First-principles data

According to r2SCAN+rVV10, rhombohedral InBi$_3$S$_6$ (space group R3m) has a highest phonon frequency of 299 cm-1, a highest longitudinal phonon frequency at gamma of 279 cm-1, a mean phonon frequency of 155 cm-1, a Debye temperature of the mean phonon frequency of 298 K, a widest phonon gap of 0 cm-1 and a zero point energy of 28.9 meV/atom.
At the r2SCAN+U level, tetragonal Ca$_3$Mn$_2$Ge$_3$O$_{12}$ (calcium manganese germanium garnet) (space group I4$_1$/a) shows a highest phonon frequency of 815 cm-1, a mean phonon frequency of 377 cm-1, a Debye temperature of the mean phonon frequency of 723 K, a widest phonon gap of 56 cm-1, a zero point energy of 70.1 meV/atom and an isochoric specific heat at 298 K of 0.584 J/(g K). In experiments on Ca3Mn2Ge3O12 (garnet), the Debye temperature is 480 K (calorimetric).
According to r2SCAN+U, monoclinic NiMg$_5$O$_6$ (space group C2/m) has a highest phonon frequency of 685 cm-1, a highest longitudinal phonon frequency at gamma of 682 cm-1, a mean phonon frequency of 390 cm-1, a Debye temperature of the mean phonon frequency of 748 K, a widest phonon gap of 0 cm-1 and a zero point energy of 72.5 meV/atom.
At the r2SCAN+rVV10 level, hexagonal AlNa$_3$K$_6$Sb$_4$ (space group P6$_3$/mmc) shows a highest phonon frequency of 335 cm-1, a mean phonon frequency of 114 cm-1, a Debye temperature of the mean phonon frequency of 218 K, a widest phonon gap of 127 cm-1, a zero point energy of 21.2 meV/atom and an isochoric specific heat at 298 K of 0.414 J/(g K).
At the r2SCAN level, CaB4S7 (space group Pmn21) shows a highest phonon frequency of 785 cm-1, a mean phonon frequency of 389 cm-1, a Debye temperature of the mean phonon frequency of 746 K, a widest phonon gap of 97 cm-1, a zero point energy of 72.4 meV/atom and an isochoric specific heat at 298 K of 0.712 J/(g K).
According to r2SCAN+rVV10, monoclinic Mg$_2$P$_2$Se$_6$ (space group C2/m) has a highest phonon frequency of 498 cm-1, a mean phonon frequency of 205 cm-1, a Debye temperature of the mean phonon frequency of 394 K, a widest phonon gap of 91 cm-1, a zero point energy of 38.2 meV/atom and an isochoric specific heat at 298 K of 0.384 J/(g K).
At the r2SCAN+U level, La2TiVO6 (space group P21/c) shows a highest phonon frequency of 659 cm-1, a mean phonon frequency of 318 cm-1, a Debye temperature of the mean phonon frequency of 611 K, a widest phonon gap of 53 cm-1, a zero point energy of 59.2 meV/atom and an isochoric specific heat at 298 K of 0.424 J/(g K).
According to r2SCAN, post-aragonite barium carbonate has a highest phonon frequency of 1536 cm-1, a highest longitudinal phonon frequency at gamma of 1536 cm-1, a mean phonon frequency of 507 cm-1, a Debye temperature of the mean phonon frequency of 972 K, a widest phonon gap of 409 cm-1 and a zero point energy of 94.2 meV/atom.
At the r2SCAN+U level, monoclinic CrPb$_2$F$_7$ (space group P2$_1$/c) shows a highest phonon frequency of 582 cm-1, a highest longitudinal phonon frequency at gamma of 582 cm-1, a mean phonon frequency of 234 cm-1, a Debye temperature of the mean phonon frequency of 449 K, a widest phonon gap of 54 cm-1 and a zero point energy of 43.5 meV/atom.
At the r2SCAN level, GdBiO3 (space group R-3) shows a highest phonon frequency of 598 cm-1, a highest longitudinal phonon frequency at gamma of 598 cm-1, a mean phonon frequency of 256 cm-1, a Debye temperature of the mean phonon frequency of 491 K, a widest phonon gap of 0 cm-1 and a zero point energy of 47.6 meV/atom.
According to r2SCAN, tetragonal AgTi$_2$ (space group I4/mmm) has a highest phonon frequency of 296 cm-1, a mean phonon frequency of 179 cm-1, a Debye temperature of the mean phonon frequency of 344 K, a widest phonon gap of 0 cm-1, a zero point energy of 33.3 meV/atom and an isochoric specific heat at 298 K of 0.342 J/(g K).
According to r2SCAN, orthorhombic ZrGe$_2$ (zirconium digermanide) (space group Cmcm) has a highest phonon frequency of 254 cm-1, a mean phonon frequency of 169 cm-1, a Debye temperature of the mean phonon frequency of 324 K, a widest phonon gap of 0 cm-1, a zero point energy of 31.4 meV/atom and an isochoric specific heat at 298 K of 0.298 J/(g K).
At the r2SCAN level, rhombohedral Ga$_2$Zn$_3$Se$_6$ (space group R3) shows a highest phonon frequency of 271 cm-1, a highest longitudinal phonon frequency at gamma of 271 cm-1, a mean phonon frequency of 156 cm-1, a Debye temperature of the mean phonon frequency of 299 K, a widest phonon gap of 15 cm-1 and a zero point energy of 29.0 meV/atom.
At the r2SCAN level, orthorhombic LaWN$_3$ (lanthanum tungsten nitride) (space group Amm2) (remark: has imaginary modes; may be too low, without LO-TO splitting) shows a highest phonon frequency of 990 cm-1.
At the r2SCAN level, orthorhombic CuYO$_3$ (space group Pbcm) shows a highest phonon frequency of 711 cm-1, a mean phonon frequency of 359 cm-1, a Debye temperature of the mean phonon frequency of 688 K, a widest phonon gap of 10 cm-1, a zero point energy of 66.7 meV/atom and an isochoric specific heat at 298 K of 0.476 J/(g K).
According to r2SCAN+rVV10, Hf2Se3S (space group P-3m1) has a highest phonon frequency of 297 cm-1, a highest longitudinal phonon frequency at gamma of 297 cm-1, a mean phonon frequency of 158 cm-1, a Debye temperature of the mean phonon frequency of 304 K, a widest phonon gap of 0 cm-1 and a zero point energy of 29.4 meV/atom.